compound; space group; system; functional; surface electron affinity [eV]
orthorhombic BiO₄Ta; -; (010)-oriented surface, outermost layer a half layer of Bi, subsurface O, from the bulk band edges; HSE06 hybrid DFT; 1.4
ordered GaP₀.₅Sb₀.₅; No. 156; (112̄0)-oriented surface, 10.2 Å slab; r2SCAN meta-GGA; 3.9